Calculated properties

akimotoite (MgSiO3) (-4.5% uniaxial strain along [1-100], other dimensions held) was studied in HSE06+BSE, where its 589 nm refractive index with excitonic contributions included equals 1.776. Experiment gives unstrained MgSiO3 (enstatite (orthorhombic)) a refractive index of 1.65 (at 589 nm, single value).

Within HSE06+BSE, Al2SSe2 (Cc) (+2% biaxial strain in the (010) plane) is found to have a 589 nm refractive index with excitonic contributions included of 2.548.